monoclinic AgS<sub>4</sub>Tl<sub>2</sub>U [No. 10] / r2SCAN+rVV10 / net magnetic moment 1.00 μB/formula unit
Lu3InS6 [Cmc21] / r2SCAN+rVV10 / net magnetic moment 0.00 μB per formula unit
tetragonal ClNdTe [No. 129] / r2SCAN (remark: other calculations of this phase find no net moment) / total spin moment 3.00 μB per formula unit
L12 CrNi<sub>3</sub> / vdW-DF-cx / total spin moment 2.22 μB/formula unit
tetragonal Au<sub>3</sub>Ga<sub>4</sub>K [No. 123] / r2SCAN / net moment per formula unit 0.00 μB
ScTa4C4 [I4/m] / r2SCAN / net magnetic moment 0.00 μB per formula unit
rhombohedral Au<sub>3</sub>Rb<sub>3</sub>Sb<sub>2</sub> [No. 166] / r2SCAN+rVV10 / total spin moment 0.00 μB per formula unit
WSbO5 [P1] / r2SCAN+rVV10 / magnetic moment 0.00 μB/formula unit
cubic In<sub>4</sub>N<sub>3</sub>O [No. 215] / r2SCAN+rVV10 / net moment 0.00 μB/formula unit
tetragonal Al<sub>3</sub>NiY<sub>4</sub> [No. 123] / r2SCAN / magnetic moment 0.00 μB/formula unit
cubic Fe<sub>3</sub>SbTeTi<sub>2</sub> [No. 227] / PBEsol (remark: the magnetic order is undecided) / total magnetic moment per formula unit 1.52 μB
Y-123 (yttrium barium cuprate) / PBEsol / magnetic moment per formula unit 0.00 μB
RhBi2 [P21/c] / r2SCAN+rVV10 / net magnetic moment 0.00 μB per formula unit
monoclinic FeNa<sub>4</sub>O<sub>3</sub> [No. 9] / r2SCAN (remark: other calculations of this phase find no net moment) / magnetic moment 4.0 μB/formula unit
monoclinic CoFeLiO<sub>4</sub> [No. 8] / r2SCAN (remark: the magnetic order is undecided) / net magnetic moment 0.00 μB per formula unit
tetragonal BaCu<sub>2</sub>O<sub>2</sub> [No. 141] / r2SCANh / net moment per formula unit 0.00 μB